Na2ZnH4 [I4/mmm, tetragonal] / r2SCAN+rVV10 / unit cell volume 151.6 Å³ / number of formula units Z 2
Na2PtGe [P63/mmc, hexagonal] / r2SCAN+rVV10 / unit cell volume 166.0 Å³ / number of atoms in the cell 8
3R β-CuSCN [R3m] / r²SCAN / unit cell volume (hexagonal axes) 203.5 Å³ / number of atoms in the cell 12
BiNb2O7 [P21/c, monoclinic] / r2SCAN+rVV10 / unit cell volume 1075 Å³ / number of formula units Z 8
FeIrTa2O8 [Cmm2] / r2SCAN+U / unit cell volume 542.9 Å³ / number of formula units Z 4
Hf8CuRuRh2 [I4/mmm, tetragonal] / r2SCAN+SOC / unit cell volume (Z = 2) 443.9 Å³
ScTi2Ru3 [P4/mmm] / GGA-PBEsol / unit cell volume (6 atoms) 88.20 Å³
FrLi3S2 [P-3m1, trigonal] / HSE06 / unit cell volume (6 atoms) 204.2 Å³